{"formula": "Ga4P3Bi", "sg": "P-43m", "xc": "GFN1-xTB (tight binding)", "unit cell volume (8 atoms) [Å³]": 206.6}
{"formula": "Cs2SrSn2Se4", "sg": "C2/m", "xc": "optB88-vdW", "unit cell volume [Å³]": 657.4, "number of atoms in the cell": 18}
{"formula": "fcc platinum", "xc": "PET-OMAD-S (machine-learned potential)", "volume of the unit cell [Å³]": 59.99, "number of atoms in the cell": 4, "volume per atom [Å³]": 15.00}
{"formula": "hypodiboric acid", "sg": "P21/c", "xc": "r²SCAN+D4", "unit-cell volume (Z = 4) [Å³]": 344.0}